With DFT-r2SCAN, we obtain for Zn4Pd30As in Pmmm, No. 47 a unit-cell volume (35 atoms) of 519.8 Å³. With DFT-r2SCAN, we obtain for Cu2Sr2SiGe3 in Pm, No. 6 a unit-cell volume (8 atoms) of 162.6 Å³. Calculations on CdNH2I in Pmma, No. 51 with r2SCAN+rVV10 yield a unit-cell volume (10 atoms) of 184.3 Å³. With DFT-r2SCAN, we obtain for PbIrCsH6 in P3m1, No. 156 a unit-cell volume of 141.1 Å³ and a number of atoms in the cell of 9. With DFT-HSE06, we obtain for CsNaI2O6 in Pm a unit-cell volume of 200.9 Å³ and a number of formula units Z of 1. Calculations on SnAg2YSe4 in P2/m, No. 10 with DFT-r2SCAN yield a unit-cell volume of 189.4 Å³ and a number of atoms in the cell of 8. Calculations on europium digermanide in P-3m1, No. 164 with DFT-PBE yield a unit-cell volume (Z = 1) of 71.94 Å³ and a volume per atom of 23.98 Å³. Calculations on CoBeB in Cc with DFT-r2SCAN yield a unit-cell volume of 182.2 Å³, a number of formula units Z of 8 and a volume per atom of 7.590 Å³. With DFT-PBEsol, we obtain for Hf3Si3N8 in C2 a unit-cell volume (Z = 2) of 322.5 Å³. Calculations on Sn2Sr2AsP in P4mm, No. 99 with r2SCAN+rVV10 yield a unit-cell volume of 174.1 Å³ and a number of formula units Z of 1. Calculations on Ga3IrSc in Pm-3m, No. 221 with DFT-r2SCAN yield a unit-cell volume of 241.6 Å³ and a number of atoms in the cell of 15. With DFT-r2SCAN, we obtain for HgPt in P4/mmm, No. 123 a unit-cell volume (Z = 1) of 35.20 Å³ and a volume per atom of 17.60 Å³. With DFT-r2SCAN, we obtain for PtFe3P8 in P2/m, No. 10 a unit-cell volume of 162.5 Å³ and a number of atoms in the cell of 12. With DFT-PBEsol, we obtain for CdMg2 in C2/c, No. 15 a unit-cell volume of 253.2 Å³ and a number of formula units Z of 4. Calculations on Ga5PdCa3 in P-62m, No. 189 with DFT-r2SCAN yield a unit-cell volume of 193.0 Å³ and a number of formula units Z of 1. Calculations on Sb2NbAsO10 in Amm2, No. 38 with MACE-MPA-0 (machine-learned potential) yield a unit-cell volume (28 atoms) of 453.6 Å³. With PET-OMAD-S+D3(BJ) (machine-learned potential), we obtain for CrWO6 in Pm, No. 6 a unit-cell volume (Z = 1) of 116.1 Å³. Calculations on Zn2C in P42/mnm, No. 136 with DFT-r2SCAN yield a unit-cell volume of 74.85 Å³ and a number of atoms in the cell of 6. With r2SCAN+rVV10, we obtain for Al6O in P3m1, No. 156 a unit-cell volume of 299.5 Å³ and a number of formula units Z of 3. With DFT-r2SCAN, we obtain for Ni2CoSi6 in Immm, No. 71 a unit-cell volume of 228.7 Å³ and a number of formula units Z of 2. Calculations on monoclinic copper germanium sulphide in Cc, No. 9 with PBE0 yield a unit-cell volume (Z = 4) of 446.6 Å³. With r2SCAN+rVV10, we obtain for W2O2BrCl3 in Cm, No. 8 a unit-cell volume (16 atoms) of 312.3 Å³. Calculations on tetragonal bismuthyl chloride in P4/nmm, No. 129 with r2SCAN+rVV10 yield a unit-cell volume (Z = 2) of 111.4 Å³. With DFT-HSE06, we obtain for ordered Rb0.5Li0.5Cl in P4/nmm, No. 129 a unit-cell volume (8 atoms) of 212.1 Å³.